Within PET-OMAD-S (machine-learned potential), Al$_{2}$AsGaP$_{2}$ [Imm2, no. 44] is found to have an atomic volume of 21 Å3/atom. CaYSeS [P4mm] was studied in DFT (PBEsol), where its atomic volume equals 22 Å3/atom.